Simulation summary

r²SCAN run on ScAgCd2 (space group #225) finished: cell volume = 316.2 Å³, number of atoms in the cell = 16, volume per atom = 19.77 Å³
r2SCAN+rVV10 run on CaAl3 (space group P63/mmc) finished: unit-cell volume (8 atoms) = 166.3 Å³